First-principles data

Q: What does PET-MAD-S 1.6 (machine-learned potential) give for Be₂Ta (P6/mmm)?
A: The volume of the unit cell is 33.57 Å³, the number of atoms in the cell is 3 and the volume per atom is 11.19 Å³.

Task: estimate the OFR2 result for Lu₃ScB₈ (P6/mmm).
Answer: volume of the unit cell 129.8 Å³ and number of formula units Z 1